{"compound": "SrNi2Ir", "space_group": "R3m", "method": "DFT-r2SCAN", "absorption of a small sphere in water (400 to 700 nm) [μm²/μm³]": 14, "absorption of a small sphere in water (700 to 1350 nm) [μm²/μm³]": 2.8}
{"compound": "Tb2SiO4Se", "space_group": "Pbcm", "system": "at a temperature of 300 K", "method": "DFT-r2SCAN", "lattice thermal conductivity [W/(m K)]": 2.9, "isotopically pure lattice thermal conductivity [W/(m K)]": 2.9, "lattice thermal conductivity in 100 nm grains [W/(m K)]": 2.2, "lattice thermal diffusivity [mm²/s]": 1.3, "isochoric heat capacity [MJ/(m³ K)]": 2.21, "heat capacity weighted anharmonic linewidth percent of frequency": 1.7}
{"compound": "AlSbO4", "space_group": "I41md", "system": "(100) surface, ending in O over AlSbO2, from the bulk band edges", "method": "DFT-r2SCAN", "surface electron affinity [eV]": 5.84}
{"compound": "Ba2CuWO6", "space_group": "I4/mmm", "method": "DFT-r2SCAN", "mean on site force constant (Ba) [N/m]": 107, "mean on site force constant (Cu) [N/m]": 163, "mean on site force constant (W) [N/m]": 585, "mean on site force constant (O) [N/m]": 187}
{"compound": "PbSe2", "space_group": "Pa-3", "system": "positive charge carriers (holes)", "method": "HSE06+SOC", "Seebeck coefficient at 900 K (doping 1e+18 per cm³) [μV/K]": 170, "Seebeck coefficient at 900 K (doping 1e+19 per cm³) [μV/K]": 267, "Seebeck coefficient at 900 K (doping 1e+20 per cm³) [μV/K]": 141}
{"compound": "Zr5Te4", "space_group": "I4/m", "system": "(100) surface, ending in Te over Zr", "method": "DFT-r2SCAN", "tensile surface stress averaged over directions [N/m]": -0.2}
{"compound": "BaPtCl5", "space_group": "C2/c", "method": "r2SCAN+rVV10", "volume [Å³ per atom]": 24.6}
{"compound": "4H-SiC", "system": "pair made of a Cl substitutional on C and an Al substitutional on Si", "method": "DFT-HSE06", "binding energy (positive if they attract) (Al_Si(-1) + Cl_C(+3) → Al_Si–Cl_C(+2)) [eV]": 1.98, "binding energy (positive if they attract) (Al_Si(-1) + Cl_C(+2) → Al_Si–Cl_C(+1)) [eV]": 1.63, "binding energy (positive if they attract) (Al_Si(-1) + Cl_C(+1) → Al_Si–Cl_C(0)) [eV]": 1.33, "binding energy (positive if they attract) (Al_Si(-1) + Cl_C(0) → Al_Si–Cl_C(-1)) [eV]": 0.93, "binding energy (positive if they attract) (Al_Si(-1) + Cl_C(-1) → Al_Si–Cl_C(-2)) [eV]": 0.63}
{"compound": "Pb4V2O4(Se2O5)(SeO3)4", "space_group": "Fdd2", "system": "based on the r2SCAN crystal structure", "method": "mTASK", "calculated band gap [eV]": 3.04}
{"compound": "Fm-3m Th(100) on an I4/mmm Sr4P2O(001) substrate", "method": "r2SCAN+rVV10", "shortest distance across [Å]": 3.03, "interface dipole [eV]": 1.58}
{"compound": "rock-salt TlCl", "method": "r2SCAN+rVV10", "bulk over shear modulus": 3.72, "longitudinal sound speed [km/s]": 2.33, "transverse sound speed [km/s]": 1.04, "mean sound speed [km/s]": 1.17, "Debye temperature [K]": 110, "minimum lattice thermal conductivity [W/(m K)]": 0.24, "experiment": "TlCl (CsCl type, Pm-3m): longitudinal speed of sound 2.276 km/s (300 K, Hill average from single-crystal constants, ultrasonic pulse), transverse speed of sound 1.147 km/s (300 K, Hill average from single-crystal constants, ultrasonic pulse); TlCl (Pm-3m): Debye temperature 125 K (from elastic constants)"}
{"compound": "UPtGa5", "space_group": "P4/mmm", "method": "DFT-r2SCAN", "elastic constant (C11) [GPa]": 201, "elastic constant (C12) [GPa]": 41.4, "elastic constant (C13) [GPa]": 65.6, "elastic constant (C33) [GPa]": 205, "elastic constant (C44) [GPa]": 67.7, "elastic constant (C66) [GPa]": 48.5}
{"compound": "CaIr2Al2", "space_group": "P4/mbm", "method": "DFT-r2SCAN", "states at the Fermi level per eV per atom of its element (Ca 3d)": 0.15, "states at the Fermi level per eV per atom of its element (Ir 5d)": 0.29, "states at the Fermi level per eV per atom of its element (Al 3p)": 0.20}
{"compound": "Pd7Bi2Te2", "space_group": "C2/m", "method": "DFT-r2SCAN", "states at the Fermi level [per eV per atom]": 0.27}
{"compound": "InVSbO6", "space_group": "C2/c", "method": "r2SCAN+U and HSE06", "strongest infrared line [cm-1]": 471, "strongest infrared line's intensity [km/mol]": 1467, "total infrared intensity [km/mol]": 9062, "highest polar longitudinal frequency [cm-1]": 777}
{"compound": "Ba3In2Ga3", "space_group": "P63/mmc", "method": "DFT-r2SCAN", "volume [Å³ per atom]": 30.6}
{"compound": "TiVAt6", "space_group": "P-31m", "method": "r2SCAN+rVV10", "nearest neighbours (Ti–At) [Å]": 2.86, "nearest neighbours (V–At) [Å]": 2.88}
{"compound": "Sc6AsP2Te3", "space_group": "C2/m", "method": "DFT-r2SCAN", "interband ε2 (3 eV)": 9.2, "interband ε2 (5 eV)": 9.0}
{"compound": "BaSbO2Cl", "space_group": "Cmcm", "system": "Cl on the O site", "method": "r2SCAN with HSE06 band edges", "unpaired electrons (charge +1)": 0.00, "unpaired electrons (charge 0)": 1, "unpaired electrons (charge -1)": 0.00}
{"compound": "CS14", "space_group": "R-3m", "method": "HSE06+BSE", "binding energy of the lowest direct exciton [eV]": 1.798, "energy of the lowest bright exciton [eV]": 2.807}
{"compound": "C3H3CsN2O3S", "space_group": "P21/c", "method": "r2SCAN+rVV10", "formation energy [eV per atom]": -0.67}
{"compound": "YPd5Al2", "space_group": "I4/mmm", "system": "dilute Mo impurity", "method": "DFT-r2SCAN", "remark": "it replaces Y", "heat of solution at saturation [eV]": 1.84, "change of volume [Å³ per solute atom]": -8.6, "solute moment [μB]": 1.7}
{"compound": "chalcopyrite CuGaS2", "space_group": "I-42d", "system": "S on Ga's site, in the growth that favours it most", "method": "r2SCAN with HSE06 band edges", "formation energy with Fermi level in mid gap [eV]": 2.13}
{"compound": "matlockite-type CaHCl", "method": "DFT-r2SCAN", "distance to the next valence band [eV]": 0.48}